First-principles data

trigonal MoNb7C4 in P3m1, #156 was studied in SG4, where its cell volume (Z = 1) equals 162.9 Å³.
Sn3CdO4 in R-3m was studied in SevenNet-0 (machine-learned potential), where its volume of the unit cell (hexagonal axes) equals 756.6 Å³, its number of atoms in the cell equals 48 and its volume per atom equals 15.76 Å³.
Within DFT (PBE), monoclinic NiPd6Ca3P4 in C2/m, #12 is found to have a unit cell volume (28 atoms) of 469.3 Å³.
Within r2SCAN meta-GGA, Ag9Ge2O8I in C2/m is found to have a cell volume of 664.0 Å³ and a number of atoms in the cell of 40.